First-principles data

We ran HSE06+D3(BJ) on C$_{16}$H$_{15}$ (P$\bar{1}$, triclinic) (under 2 GPa) (remark: doubtful: the cell isn't fully relaxed) and found that its volume is 8 Å^3/atom. When Au$_{3}$SnP$_{7}$(0 1 0) surface (P2$_{1}$/m, monoclinic) (terminated by a half-occupied layer of AuSnP over Au) is calculated with DFT-r2SCAN, the average surface stress (f$_{xx}$ + f$_{yy}$)/2 (positive in tension) is 0.2 N/m. When a Ge dopant on a Sn site in a sheet of SnPtO$_{4}$ (25% Ge doping) is calculated with DFT-r2SCAN, the E$_{vac}$ − E$_{CBM}$ is 5.3 eV. When Re$_{4}$Si$_{7}$ (Cm, monoclinic) is calculated with DFT (LDA), the lattice parameter a is 22.961 Å, the b is 3.115 Å, the c-axis lattice parameter is 8.241 Å and the angle β between lattice vectors a and c is 92.72 deg. We ran r²SCAN+U on Cs$_{4}$KLiFe$_{2}$F$_{12}$ (R$\bar{3}$m, rhombohedral) and found that its average self-force constant of Cs is 32 N/m, its average self-force constant of K is 69 N/m, its average self-force constant of Li is 58 N/m, its average self-force constant of Fe is 350 N/m and its average self-force constant of F is 91 N/m. When Cu$_{7}$Si (Fm$\bar{3}$m, cubic) is calculated with TM, the theoretical bandgap energy is 0.0 eV. We ran r²SCAN+U on SrLaNiO$_{4}$ (Cmcm, orthorhombic) and found that its C$_{44}$ is 78.6 GPa, its C$_{55}$ is 102 GPa and its C$_{66}$ is 77.3 GPa. When Hf$_{2}$RuZn (Fm$\bar{3}$m, cubic) is calculated with DFT-r2SCAN, the net magnetic moment μ is 0.0 Bohr magnetons per atom. We ran DFT-r2SCAN on LaFe$_{5}$Al$_{7}$ (Imm2, orthorhombic) and found that its net magnetic moment μ is 0.9 Bohr magnetons per atom. Measurements on LaFe5Al7 (phase not stated) find a saturation moment per atom of 0.415 μB (iron magnetization per formula unit). When YCoSiN (P4/nmm, tetragonal) is calculated with DFT-r2SCAN, the interband imaginary permittivity ε″ at 3 eV is 7.7 and the interband imaginary permittivity ε″ at 5 eV is 7.4. We ran r²SCAN+U on MgFeF5 (P21/c) and found that its mean vibrational wavenumber of the Mg sublattice is 318 1/cm, its mean vibrational wavenumber of the Fe sublattice is 285 1/cm and its mean vibrational wavenumber of the F sublattice is 299 1/cm. We ran DFT-r2SCAN on NdOs4B4 (P42/n) and found that its ρ × λ (worst axis) is 21.9 ×10⁻¹⁶ Ω m².